Calculated properties

- indium sesquiselenide (Cmc2₁), carriers: electrons: hybrid DFT (HSE06) electron mass in HSE06, in the lightest direction 0.21 mₑ, electron mass in HSE06, in the heaviest direction 0.45 mₑ, assured density-of-states mass of the electrons in HSE06 0.29 mₑ, complexity factor of the electrons in HSE06 1, assured complexity factor of the electrons in HSE06 1, least vertical distance from the electrons' band to the next, near its edge, in HSE06 0.47 eV